Computed values

r²SCAN predicts that Cu2Na3KAs2 in Pm has an average K Bader charge of 0.71 e, an average Na Bader charge of 0.81 e, an average Cu Bader charge of -0.16 e and an average As Bader charge of -1.41 e. r2SCAN+rVV10 gives NpK3Rb2S6 in C2/m an average Rb Bader charge of 0.80 e, an average K Bader charge of 0.82 e, an average Np Bader charge of 2.03 e and an average S Bader charge of -1.01 e. r²SCAN predicts that CdRhCsH6 in P312 has an average Cs Bader charge of 0.84 e, an average Rh Bader charge of 0.18 e, an average Cd Bader charge of 0.87 e and an average H Bader charge of -0.32 e. r²SCAN gives Ti2Ta2NbB6 in Cmmm an average Ti Bader charge of 1.38 e, an average Ta Bader charge of 1.01 e, an average Nb Bader charge of 1.44 e and an average B Bader charge of -1.04 e. r2SCAN+U predicts that Fe10Sr10O27 in Pmm2 has an average Sr Bader charge of 1.62 e, an average Fe Bader charge of 1.82 e and an average O Bader charge of -1.27 e. r²SCAN gives MgKCl2F in P4/mmm an average K Bader charge of 0.87 e, an average Mg Bader charge of 1.77 e, an average Cl Bader charge of -0.86 e and an average F Bader charge of -0.92 e. r2SCAN+U gives Sn2FeBa3O9 in P-3m1 an average Ba Bader charge of 1.58 e, an average Fe Bader charge of 1.97 e, an average Sn Bader charge of 2.55 e and an average O Bader charge of -1.31 e. r²SCAN predicts that Lu2CaK7B15O30 in R32 has an average K Bader charge of 0.89 e, an average Ca Bader charge of 1.65 e, an average Lu Bader charge of 2.29 e, an average B Bader charge of 2.42 e and an average O Bader charge of -1.62 e. r²SCAN predicts that Cu3SrSi2 in C2/m has an average Sr Bader charge of 1.34 e, an average Cu Bader charge of -0.19 e and an average Si Bader charge of -0.38 e. r²SCAN gives Ta5TiC3 in C2/m an average Ti Bader charge of 1.43 e, an average Ta Bader charge of 1.02 e and an average C Bader charge of -2.18 e. r²SCAN predicts that Al4TiSc in F-43m has an average Sc Bader charge of 1.38 e, an average Ti Bader charge of 0.87 e and an average Al Bader charge of -0.56 e. r²SCAN gives RbInSe2O6 in Pnma an average Rb Bader charge of 0.90 e, an average In Bader charge of 2.05 e, an average Se Bader charge of 2.03 e and an average O Bader charge of -1.17 e. r2SCAN+rVV10 predicts that FeC6N2H4Br2 in Pmc2_1 has an average Fe Bader charge of 1.35 e, an average C Bader charge of 0.36 e, an average N Bader charge of -1.34 e, an average H Bader charge of 0.11 e and an average Br Bader charge of -0.63 e. r²SCAN predicts that FeCo in Fd-3m has an average Fe Bader charge of 0.13 e and an average Co Bader charge of -0.13 e. r2SCAN+rVV10 gives PuNaRbS3 in P2_1/m an average Rb Bader charge of 0.80 e, an average Na Bader charge of 0.86 e, an average Pu Bader charge of 1.95 e and an average S Bader charge of -1.21 e. r²SCAN gives ScCe2Na3S6 in C2/m an average Na Bader charge of 0.87 e, an average Ce Bader charge of 1.87 e, an average Sc Bader charge of 1.90 e and an average S Bader charge of -1.37 e.